Calculations on interstitial Be in 14H-carborundum with r2SCAN, against HSE06's band edges yield a depth of the defect's deepest level from the nearer band edge of 0.24 eV.